Calculations on BaAg2Al3 [P6/mmm] with PET-OMat-S (machine-learned potential) yield a C44 of 43.38 GPa, an isotropic Poisson ratio (VRH) of 0.261, an aggregate compressional wave velocity VP of 4.458 km/s, a S-wave velocity of the polycrystalline material of 2.534 km/s and a θD from the mean sound velocity of 300.0 K.

Calculations on MgAl2Te3Se [P1] with r2SCAN+rVV10 yield an average volume per atom of 30 Å^3/atom.

With r2SCAN+rVV10, we obtain for L-antimony(III) oxide fluoride [Pnma, orthorhombic] (T = 300 K) a 50% thermal conductivity accumulation frequency of 67 cm-1 and a 90% thermal conductivity accumulation frequency of 427 cm-1.

With r2SCAN+rVV10, we obtain for Ba2GeAs2 [P2_1/c, monoclinic] a me* of 0.60 m₀.

Calculations on Ti2CN [R-3m, rhombohedral] with DFT-r2SCAN yield a net magnetization of 0.0 μB/atom.

Calculations on Al2Se2S [Imm2, orthorhombic] with AFQMC on the volume (with the RPA's size correction) yield a B0 (AFQMC) of 35 GPa, an AFQMC equilibrium volume of 23.65 Å^3/atom and a ΔV/V (AFQMC − DFT) of -3.0 %.

With MS1, we obtain for the (11-20) face of ordered Mg0.25Zn0.75S0.75Se0.25 [P3m1, trigonal] (t_film = 3.9 Å) a VBM depth below vacuum of 6.4 eV.

With DFT-r2SCAN, we obtain for PaCuPb2S5 [Cmc2_1, orthorhombic] an electron effective mass along the a axis of 3.7 m₀, a c-axis electron effective mass of 14 m₀ and a me* along b of 44 m₀.

With DFT-r2SCAN, we obtain for Zn2Ni2Sr [I4/mmm, tetragonal] an average volume per atom of 17 Å^3/atom.

With r2SCAN with HSE06 band edges, we obtain for interstitial Ta in wolframite InTaO4 [P2/c] (remark: further charges may be stable) a ZPL for capture of a valence-band hole (initial charge state +3) of 3.06 eV, a lattice relaxation energy for hole capture by the +3 charge state of 1.04 eV, a ⟨ħω⟩ (h⁺ capture, initial q = +3) of 66 meV, a lower-bound estimate of the Huang–Rhys parameter S for hole trapping in charge state +3 of 15.6 and an emission maximum assuming radiative hole capture by a center of charge +3 of 2.02 eV.

With DFT-PBEsol, we obtain for tetragonal zirconium(IV) oxide a frequency of the lowest Γ-point optical mode (negative values denote imaginary frequencies) of 115.0 cm-1, a directionally averaged lattice thermal conductivity κL at room temperature of 5.559 W/m·K, a lattice contribution to the thermal conductivity normal to the c axis at room temperature of 6.238 W/m·K, a κL,c(300 K) of 4.203 W/m·K and a directionally averaged lattice thermal conductivity at room temperature without isotope scattering of 5.580 W/m·K. When it is measured, the thermal conductivity is 3 W/(m K) (tetragonal, ceramic, yttria-stabilised (Y-TZP)) and the thermal conductivity is 2.5 W/(m K) (tetragonal, ceramic, 293 K, Y2O3-stabilised (Y-TZP)).

With rev-vdW-DF2, we obtain for ZrHf2S6 [P-31m, trigonal] a directionally averaged lattice thermal conductivity κL at room temperature of 8.446 W/m·K, a lattice contribution to the thermal conductivity normal to the c axis at room temperature of 11.40 W/m·K, a κL,c(300 K) of 2.537 W/m·K and a directionally averaged lattice thermal conductivity at room temperature without isotope scattering of 8.500 W/m·K.

With PET-OMat-S (machine-learned potential), we obtain for CdBa5 [C2/m, monoclinic] an average volume per atom of 55 Å^3/atom.

Calculations on amorphous (Ta2O5)0.5(Nb2O5)0.3(Bi2O3)0.2 with r2SCAN+rVV10 (remark: a learned potential made the glass) yield a cv (harmonic, 100 K) of 0.145 J g⁻¹ K⁻¹, a cv (harmonic, 150 K) of 0.206 J g⁻¹ K⁻¹, a cv (harmonic, 200 K) of 0.253 J g⁻¹ K⁻¹, a cv (harmonic, 250 K) of 0.289 J g⁻¹ K⁻¹, a cv (harmonic, 300 K) of 0.315 J g⁻¹ K⁻¹ and a cv (harmonic, 400 K) of 0.350 J g⁻¹ K⁻¹.

Calculations on holes in Cs3IO5 [Cmcm, orthorhombic] with HSE06 + SOC (remark: The holes are so heavy that they may hop rather than move in bands, which the calculation assumes) yield a Seebeck coefficient at 600 K and a carrier concentration of 1e+18 cm⁻³ of 820 μV/K, a Seebeck coefficient at 600 K and a carrier concentration of 1e+19 cm⁻³ of 622 μV/K, a Seebeck coefficient at 600 K and a carrier concentration of 1e+20 cm⁻³ of 423 μV/K and a Seebeck coefficient at 600 K and a carrier concentration of 1e+21 cm⁻³ of 220 μV/K.

With DFT-r2SCAN, we obtain for ordered YAlGe0.5Si0.5 [Amm2, orthorhombic] an E_f of -0.7 eV/atom.

Calculations on Zn4Pd5Mn [P4/mmm, tetragonal] with DFT-r2SCAN yield an average volume per atom of 14 Å^3/atom.

With DFT-PBEsol, we obtain for a neutral Zn-on-Sn antisite (site 3 of 3) in Sr2Cu3ZnSn4 [P-4m2] (30-atom cell) a mean density of states in a window of roughly ±0.4 eV centred on EF of 0.387 states/eV per atom.

With the study of a defect in DD-RSH-CAM (with r2SCAN's lattice and size correction), we obtain for V_N in Al2ZnSiN4 [Pmc2_1, orthorhombic] an anion vacancy donor level below the conduction band minimum (DD-RSH-CAM) of 1.32 eV, a DD-RSH-CAM acceptor ionisation energy of the defect, measured from the valence band edge of 4.92 eV and a min(ET − EV, EC − ET) for the deepest defect level in DD-RSH-CAM of 1.32 eV.

With DFT-HSE06, we obtain for N_O in amorphous Hf16.67Si16.67O66.67 (at.%) (site average) (remark: this method missed its lab check; a learned potential made the glass; only 2 of 6 sites gave a value) a vertical trap level above the valence band edge for q = +1 → 0 of 2.38 eV and a vertical (Franck–Condon) +1 → 0 transition level below the CBM of 3.59 eV.

With DFT-r2SCAN, we obtain for Ni2HfLaSi2 [P-3m1, trigonal] (remark: metallic, and in good metals electrons carry most of the heat) a bulk/shear modulus ratio of 1.77, a longitudinal elastic wave velocity (vl) of 5.32 km/s, a sound velocity vT (shear mode) of 3.02 km/s, an average sound speed v_avg of 3.36 km/s, a Debye temperature θD of 384 K and a minimum lattice thermal conductivity of 0.93 W/m·K.

With DFT-HSE06, we obtain for V_Li in TlLiS [P4/nmm, tetragonal] a charge-state transition level (-/0) referenced to the VBM of 0.00 eV and a charge-state transition level (-/0) under the CBM of 1.51 eV.

With DFT-r2SCAN, we obtain for V_Co^{0} in a sheet of cobaltic chloride (in the chlorine-rich limit, using a cell of 32 atoms) a formation energy E_f of 2.5 eV.

Calculations on ZnIrTi [P-3m1, trigonal] with DFT-r2SCAN yield an average interband dielectric loss factor ε″ over the 800–2500 nm band of 35.

Calculations on Sb_Se (next to 1 In) in InYSe3 [P3m1, trigonal] (substitution level 1/27) with r2SCAN+D3(BJ) yield a total magnetization of the cell of 1 μ_B and a largest local magnetic moment (spin contribution) of 0.314 μ_B.

Calculations on the (10-2) face of ScYTe3 [P2_1/m, monoclinic] (top layer Te, then YTe, Sc and Te, from the bulk band edges) with DFT-HSE06 yield a surface electron affinity χ of 5.0 eV.

With DFT-r2SCAN, we obtain for ScH2I [P-3m1] an average volume per atom of 16 Å^3/atom.

With r2SCAN+U, we obtain for PdFeSbO6 [P-31c, trigonal] an iron phonon band centre of 214 cm-1, a palladium phonon band centre of 277 cm-1, an antimony phonon band centre of 232 cm-1 and an oxygen phonon band centre of 476 cm-1.

With DFT-r2SCAN, we obtain for Ga2InMg [Pmmn, orthorhombic] a per-atom electron population of the occupied Ga(4p) states of 2.3 and a centre of gravity of the occupied Ga 4p states with respect to the Fermi energy of -3.47 eV.

With DFT-r2SCAN, we obtain for Li2SrGeS4 [I-42m] a maximum TSM electromechanical coupling k² of 2.8 %, a maximum effective transverse piezoelectric coefficient e31,f of 0.46 C/m² and a highest figure of merit for piezoelectric energy harvesting of 2.4 GPa.

Calculations on electrons in PtSiS [Pca21] with r2SCAN + SOC yield a Seebeck coefficient at room temperature and a carrier concentration of 1e+18 cm⁻³ of -418 μV/K, a Seebeck coefficient at room temperature and a carrier concentration of 1e+19 cm⁻³ of -234 μV/K, a Seebeck coefficient at room temperature and a carrier concentration of 1e+20 cm⁻³ of -100 μV/K and a Seebeck coefficient at room temperature and a carrier concentration of 1e+21 cm⁻³ of -37 μV/K.

With r2SCAN + SOC, we obtain for holes in CaSeO4·2H2O [C2/c] (remark: The holes are so heavy that they may hop rather than move in bands, which the calculation assumes) a Seebeck coefficient at 600 K and a carrier concentration of 1e+18 cm⁻³ of 832 μV/K, a Seebeck coefficient at 600 K and a carrier concentration of 1e+19 cm⁻³ of 634 μV/K, a Seebeck coefficient at 600 K and a carrier concentration of 1e+20 cm⁻³ of 436 μV/K and a Seebeck coefficient at 600 K and a carrier concentration of 1e+21 cm⁻³ of 237 μV/K.